DFT (r2SCAN) run on Zr3Co2RuGa3 in P-62m, #189 finished: real part of the dielectric function at 633 nm = 13, optical dielectric constant (imaginary part, 633 nm) = 25
DFT (r2SCAN) run on La2NiAl6Si4 in R-3m, #166 finished: real part of the dielectric function at 633 nm = 4.8, optical dielectric constant (imaginary part, 633 nm) = 19
DFT (r2SCAN) run on TaNb5Ru4 in C2/m finished: real part of the dielectric function at 633 nm = 5.6, optical dielectric constant (imaginary part, 633 nm) = 40
DFT (r2SCAN) run on ordered Ba0.5Sr0.5Si2 in C222_1, #20 finished: real part of the dielectric function at 633 nm = 20, optical dielectric constant (imaginary part, 633 nm) = 22